LiCaAuGe [F-43m] was studied in DFT-r2SCAN, where its unit cell volume equals 318.6 Å³, its number of atoms in the cell equals 16 and its volume per atom equals 19.91 Å³.
Ti2AlC [R3m] was studied in DFT-r2SCAN, where its unit cell volume (hexagonal axes, Z = 3) equals 166.3 Å³.
ZnCd3S4 [P-43m] was studied in PBEsol+D3(BJ), where its unit cell volume equals 182.9 Å³ and its number of formula units Z equals 1.
Within DFT-PBEsol, orthorhombic zinc silicon nitride [Pna2_1] is found to have a unit cell volume (Z = 4) of 164.5 Å³ and a volume per atom of 10.28 Å³.
In4Te2SeS [Pm] was studied in DFT (LDA), where its unit cell volume equals 245.7 Å³ and its number of formula units Z equals 1.
Ta2O5 (tantalum pentoxide) [C2/m] was studied in r2SCAN+D3(BJ)-ATM+SOC (remark: doubtful: a label or description may not fit the structure that was computed), where its unit cell volume equals 237.0 Å³, its number of formula units Z equals 2 and its volume per atom equals 16.93 Å³.
Within DFT-r2SCAN, TiNi2Cd3 [Fd-3m] is found to have a unit cell volume of 1540 Å³ and a number of formula units Z of 16.
TiO2 [P42/nmc] was studied in MS2, where its unit cell volume (Z = 2) equals 58.68 Å³ and its volume per atom equals 9.779 Å³.
Ba3ZnSe4 [R-3c] was studied in WC, where its unit cell volume (hexagonal axes) equals 1511 Å³ and its number of atoms in the cell equals 48.
NdS (neodymium monosulfide) [Fm-3m] was studied in DFT-PBE, where its unit cell volume (Z = 4) equals 193.4 Å³.
Ca5CuO6 [C2/m] was studied in r2SCAN+U, where its unit cell volume (Z = 2) equals 313.7 Å³.
Within DFT-HSE06, K2Mg2SbBi [I-4m2] is found to have a unit cell volume of 1578 Å³, a number of atoms in the cell of 48 and a volume per atom of 32.87 Å³.